DFT results

GeSi2O2 [P1, #1] by r2SCAN meta-GGA -> unit cell volume (Z = 14) 1172 Å³
Co3Ni3Cu [Cm, #8] by MACE-MPA-0 (machine-learned potential) -> unit cell volume 155.4 Å³, number of atoms in the cell 14
Ce2Pt3Ge5 [Ibam, #72] by r2SCAN meta-GGA -> unit cell volume (Z = 4) 772.0 Å³
ordered BaSbAs0.5P1.5 [P1, #1] by r2SCAN meta-GGA -> unit cell volume 229.2 Å³, number of atoms in the cell 8
Sc2PSe [P4/mmm, #123] by rev-vdW-DF2 -> unit cell volume (4 atoms) 76.69 Å³
CrTiS4 [C2/m, #12] by r2SCAN+rVV10 -> unit cell volume 218.6 Å³, number of atoms in the cell 12
ScMo2N3 [C2/m] by r2SCAN meta-GGA -> unit cell volume 785.5 Å³, number of formula units Z 12
LuIrIn5 [P4/mmm] by r2SCAN meta-GGA -> unit cell volume 157.2 Å³, number of atoms in the cell 7
B6N5P [P-6m2, #187] by GFN1-xTB (tight binding) -> unit cell volume 125.1 Å³, number of atoms in the cell 12
HfPt8 [I4/mmm, #139] by r2SCAN meta-GGA -> unit cell volume (Z = 2) 281.5 Å³, volume per atom 15.64 Å³
ScCoAl5 [P4/mmm, #123] by r2SCAN-L -> unit cell volume 110.6 Å³, number of atoms in the cell 7
Li2AgAl [Fm-3m, #225] by GGA-PBE -> unit cell volume 248.6 Å³, number of formula units Z 4
cubic Cs2NaFeCl6 by r2SCAN+U+rVV10 -> unit cell volume 1082 Å³, number of atoms in the cell 40, volume per atom 27.04 Å³
Sc2ZrO [P6_3/mmc, #194] by GGA-PBEsol -> unit cell volume 134.4 Å³, number of formula units Z 2
Tl2MoO4 [C2] by r2SCAN meta-GGA -> unit cell volume 546.6 Å³, number of formula units Z 4
FeCo2Ni2 [I4mm, #107] by r2SCAN meta-GGA -> unit cell volume 108.6 Å³, number of atoms in the cell 10
cubic SrTiO3 [Pm-3m, #221] by RPBE -> unit cell volume 62.37 Å³, number of atoms in the cell 5
FePdF6 [P4/mmm, #123] by r2SCAN+U -> unit cell volume (Z = 1) 121.0 Å³, volume per atom 15.12 Å³
KTiBr3 [Pnma, #62] by r2SCAN+rVV10 -> unit cell volume (Z = 4) 585.4 Å³
Ti3VPd8 [C2/m, #12] by SevenNet-0 (machine-learned potential) -> unit cell volume 367.2 Å³, number of atoms in the cell 24
RuSb4 [C222_1, #20] by GGA-PBEsol -> unit cell volume 499.9 Å³, number of formula units Z 4, volume per atom 25.00 Å³
MgLaScO4 [I4mm, #107] by GGA-PBEsol -> unit cell volume 169.5 Å³, number of atoms in the cell 14
BeHg2PbS4 [P-42m, #111] by optB86b-vdW -> unit cell volume (8 atoms) 194.7 Å³, volume per atom 24.34 Å³
Cs2MgI2Cl2 [I4/mmm, #139] by BLYP+D3(BJ) -> unit cell volume (Z = 2) 508.7 Å³